Ba4SnSiO8 in Pm
functional: DFT (r2SCAN)
frequency of the lowest Γ-point optical mode (negative values denote imaginary frequencies): -33.78 cm-1
mean electronic dielectric constant ε$_∞$: 3.277
directionally averaged long-wavelength refractive index: 1.810

Ca2ZnGa2 in C2/m
functional: DFT (r2SCAN)
N(E$_F$): 0.62 per eV per atom